{"formula": "K3Mo4O13F·3H2O", "sg": "P-1", "xc": "r2SCAN", "ΔE_hull [meV per atom]": 3, "energy of cohesion [eV per atom]": 4.75, "ρ [g cm⁻³]": 3.31}
{"formula": "Al5 Ga3 P6 Sb2", "sg": "Cm", "xc": "HSE06", "calculated band gap [eV]": 1.12}
{"formula": "C1 Ge3 Nd5", "sg": "P63/mcm", "xc": "r2SCAN", "ρ [g cm⁻³]": 6.88}
{"formula": "Ca5Si2N6", "sg": "C2/m", "case": "(11-1) surface", "xc": "r2SCAN", "surface formation energy [J m-2]": 0.92}
{"formula": "Ca1 F8 In2", "sg": "C2/m", "case": "v_F center, lattice site 4i, frac. coords [0.19, 0, 0.81]", "xc": "DD-RSH-CAM", "(+/0) thermodynamic transition level above the valence band edge [eV]": 8.76, "(+/0) thermodynamic transition level below the conduction band edge [eV]": 2.32, "(0/−) thermodynamic transition level above the valence band edge [eV]": 8.95, "(0/−) thermodynamic transition level below the conduction band edge [eV]": 2.13}
{"formula": "Ba1 Fe1 O8 S2", "sg": "P-1", "xc": "r²SCAN+U", "ΔE_hull [meV per atom]": 17, "ρ [g cm⁻³]": 3.90}
{"formula": "CuAlGeS4", "sg": "I-4", "case": "Al on Cu's site", "xc": "r²SCAN with HSE06 band edges", "(0/−) thermodynamic transition level above the valence band edge [eV]": 2.33, "(0/−) thermodynamic transition level below the conduction band edge [eV]": 0.64, "(−/2−) thermodynamic transition level above the valence band edge [eV]": 2.72, "(−/2−) thermodynamic transition level below the conduction band edge [eV]": 0.25}
{"formula": "Co4 Ni1 Pt2 Ru1", "sg": "R-3m", "xc": "PBEsol", "magnetic moment per atom [Bohr magnetons per atom]": 1.16}
{"formula": "Al1 Ga2 In1 S6", "sg": "C2/c", "case": "mobile electrons", "xc": "HSE06 with spin–orbit coupling", "S at carrier concentration 1e+18 cm⁻³ and T = 900 K [μV/K]": -548, "S at carrier concentration 1e+19 cm⁻³ and T = 900 K [μV/K]": -356, "S at carrier concentration 1e+20 cm⁻³ and T = 900 K [μV/K]": -196, "S at carrier concentration 1e+21 cm⁻³ and T = 900 K [μV/K]": -73}
{"formula": "Mg2 O6 Sc1 W1", "sg": "R3", "case": "100% unlike-species pairs, R3 ordering", "xc": "r2SCAN", "cell parameter a [Å]": 5.183, "lattice parameter c [Å]": 14.06, "ρ [g cm⁻³]": 5.687, "average distance from each atom to its closest neighbor [Å]": 1.995}
{"formula": "Ru1 Th1 Y2", "sg": "Pnma", "xc": "r2SCAN", "ΔHf [eV per atom]": -0.36}
{"formula": "L21 FeCo2Ge", "xc": "BLYP", "calculated band gap [eV]": 0.00}